DFT (PBEsol) predicts that rutile VO2 [P42/mnm] has a cell volume V (6 atoms) of 57.84 Å³ and a volume per atom of 9.641 Å³.

optB88-vdW gives Rh2Cu3Al3 [P-62m] a cell volume V of 111.4 Å³ and a number of formula units Z of 1.

PBE+D3(BJ) predicts that WMoO4 [Cm, monoclinic] has a cell volume V of 137.6 Å³ and a number of formula units Z of 2.

MACE-MPA-0 (machine-learned potential) gives MoPtPd [Imm2, orthorhombic] a cell volume V (6 atoms) of 92.09 Å³ and a volume per atom of 15.35 Å³.